Computed values

1. calcium (I4/mmm): LDA volume of the conventional unit cell (2 atoms) 75.42 Å³